DFT results

compound; symmetry; functional; result
Mg5Se4Te; R3m; r²SCANh+SOC; "unit-cell volume (hexagonal axes) 827.3 Å³; number of formula units Z 3"
Li4V4Os4Sn3Pb; P-43m; PET-MAD-S 1.6+D3(BJ) (machine-learned potential); "unit-cell volume 236.7 Å³; number of formula units Z 1"